Calculated properties

Crystal, Space group, Case, Theory, Adsorption energy of the undissociated H2S molecule with the r²SCAN meta-GGA [eV]
Ni3RuSi2, Pmc21, (102) surface, r²SCAN, -0.93